At the revTPSS level, Ni2In-type Mn2Sn (P63/mmc) shows a unit-cell volume (Z = 2) of 92.22 Å³. According to r²SCAN, Ni5 Rh4 (I4/mmm, tetragonal) has a unit cell volume (Z = 2) of 220.3 Å³. At the PET-OMat-S (machine-learned potential) level, alpha-Bi2Pd shows a unit cell volume (12 atoms) of 314.8 Å³. According to r²SCAN, Al1 Cu3 Ni4 (I4/mmm, tetragonal) has a volume of the unit cell of 176.8 Å³, a number of formula units Z of 2 and a volume per atom of 11.05 Å³.